DFT results

Li5CuTe3 in C2/c | r2SCAN | formation energy -1.0 eV per atom
CdMg5S6 in C2/m | r2SCAN | net spin moment 0.0 μ_B/atom
Zn3Pd5 in Pbam | r2SCAN | intraband plasma frequency 3.85 eV | r.m.s. Fermi speed 5.61 ×10⁵ m/s | ρλ 20.3 ×10⁻¹⁶ Ω m² | minimum plasma frequency 3.17 eV | max. plasma freq. 4.31 eV | best-axis ρλ 16.8 ×10⁻¹⁶ Ω m²
InAg2YO4 in P-3m1, at a temperature of 300 K | r2SCAN | ω at 50% κph accumulation 74 cm-1 | ω at 90% κph accumulation 189 cm-1
F-43m ZnSe(110) on Pnma CaTiO3(010), fit 4 | r2SCAN+rVV10 with HSE06 band edges | band offset VBM(ZnSe) − VBM(CaTiO3) 1.13 eV | band offset CBM(ZnSe) − CBM(CaTiO3) -0.454 eV
Ag9Ca2Ba in R-3m | r2SCAN | ε″ (interband, 3 eV) 2.3 | ε″ (interband, 5 eV) 4.5
ZnRh3Sc2 in P-3m1 | r2SCAN | avg. Bader vol. (Sc) 9.6 Å³ | avg. Bader vol. (Rh) 20.0 Å³ | avg. Bader vol. (Zn) 12.6 Å³
NaLuS2 in R-3m, Lu vacancy | r2SCAN with HSE06 band edges (remark: further charges may be stable) | emission bandwidth at room temperature for electron capture by a center of charge -2 0.43 eV
BaSr2As2 in P-3m1 | r2SCAN+rVV10 (remark: without LO-TO splitting) | highest optical phonon frequency at Γ 161 cm-1
ordered In0.5Ga0.5Bi in I-42d, (110) facet, Bi termination above InGa | r2SCAN+rVV10 | mean of the two principal surface stresses (tension positive) 0.6 N/m
C20H22F6S2Sb in P-1 | r2SCAN+rVV10 shifted to the HSE06 gap | long-wavelength refractive index 1.83 | electronic dielectric constant 3.34 | index of refraction at 589 nm 2.05 | Δn (long-wavelength limit) 0.537
PbInI3 in R-3 | r2SCAN+rVV10 | atomic volume 45 Å^3/atom
Zr2O9As2 in C2/m, at a temperature of 300 K | r2SCAN | a-axis κph within one 100 nm crystallite 2.0 W/m·K | b-axis κph within one 100 nm crystallite 4.3 W/m·K | lattice thermal conductivity along the c axis within a single 100 nm grain 2.6 W/m·K
glassy Sn16.3Ge10.4In8O65.3 | r2SCAN (remark: a learned potential made the glass) | total dielectric constant (electronic + ionic) 13.470
Ni5CuTe8 in I-4m2, point defect Zn_Ni (4-fold site), 1 out of 10 | HSE06 | DOS within ~0.4 eV of EF 0.495 states/eV per atom
LaSbS2Br2 in P21/c, point defect Va_S, 4e site at (0.16, 0.07, 0.81), most favorable growth conditions for the defect | r2SCAN+rVV10 with HSE06 band edges (remark: further charges may be stable) | charge-state +2 formation energy (EF at the VB maximum) -1.10 eV | charge-state +1 formation energy (EF at the VB maximum) 0.03 eV | charge-state 0 formation energy (EF at the VB maximum) 1.40 eV
Zn3MgHg2S4Se2 in Pm | PBEsol | calculated VBM–CBM gap 0.2 eV
Na5Pr4Si4O16F in I-4, Si vacancy, in the growth that favours it most | r2SCAN with HSE06 band edges | charge-state -2 formation energy (EF at the VB maximum) 9.55 eV | charge-state -3 formation energy (EF at the VB maximum) 13.03 eV | charge-state -4 formation energy (EF at the VB maximum) 16.23 eV
Hg2Ti in P6/mmm, (0001) facet | r2SCAN+D4 | work function 4.2 eV
Al4Sr3Ge2 in P-62m | r2SCAN | wavelength of the reflectance dip 450 nm | minimum reflectance of the dip 55 %
V2TiC3 in P21/m | PBEsol | net spin moment 0.0 μ_B/atom
ScMnPdPt in F-43m | r2SCAN | Sc 3d projected DOS at the Fermi level (states/eV per Sc atom) 0.56 | Mn 3d projected DOS at the Fermi level (states/eV per Mn atom) 0.21 | Pd 4d projected DOS at the Fermi level (states/eV per Pd atom) 0.21 | Pt 5d projected DOS at the Fermi level (states/eV per Pt atom) 0.24
NiMg3O4 in Pm-3m, temperature: 300, grain: 20 | r2SCAN+U | relative weight of four-phonon processes in the scattering of heat-conducting phonons at room temperature (r2SCAN+U Boltzmann transport) 6.0 % | phonon mean free path at 50% cumulative lattice thermal conductivity at room temperature (BTE, r2SCAN+U) 203.8 nm
TcCu3Br2F6 in C2/m | r2SCAN | Tc magnetic moment 1.71 Bohr magnetons
La6Au5Zn in Immm | r2SCAN | bare conduction-electron plasma energy Ep 4.29 eV | unscreened plasma energy (minimum over polarisation directions) 4.02 eV | position of the lowest plasmon resonance 11.81 eV | −ε1/ε2 at 633 nm 0.32 | solar absorptance αs (opaque) 37 % | luminous transmittance of a 10 nm thick film 31 %
AlNiGd in P-62m | r2SCAN | magnetisation μ0M 1.56 T | DOS spin polarization at EF 5 %
NiSrO3 in P63mc, (10-10) facet, 18.5-Å-thick slab | HSE06 | surface electron affinity 2.3 eV
CuSeO4 in Pnma | r2SCAN+U+rVV10 | atomic volume 12 Å^3/atom
GaInS3 in P61, at a temperature of 600 K | r2SCAN | ω at 50% κph accumulation 26 cm-1 | ω at 90% κph accumulation 50 cm-1
C23H18Ag2N12 in P1 | r2SCAN+rVV10 | elastic tensor component C45 -1.9 GPa | elastic tensor component C46 1.5 GPa | elastic tensor component C56 -1.1 GPa
AgTeO4 in P2/m | HSE06 | calculated minimum vertical gap between the valence and conduction bands 1.92 eV | bandgap calculated with spin–orbit coupling (SOC) 1.87 eV
SnCuAsS4 in Imma, valence-band holes | r2SCAN + spin-orbit coupling (remark: The undoped crystal's own electrons and holes change the coefficient by 10 μV/K or more up to 10¹⁸ per cm³ at 300 K, up to 10¹⁹ at 600 K and up to 10²⁰ at 900 K, and the second set's often at heavier doping and lower temperature too. Those values, of which some even have their sign reversed, hang on the gap, and on giving electrons and holes the same relaxation time. r2SCAN usually makes a gap too narrow. HSE06 gives these bands a gap of 0.66 eV) | maximum S²σ/τ at room temperature 20 ×10¹⁰ W/(m K² s) | maximum S²σ/τ at 600 K 38 ×10¹⁰ W/(m K² s) | maximum S²σ/τ at 900 K 49 ×10¹⁰ W/(m K² s)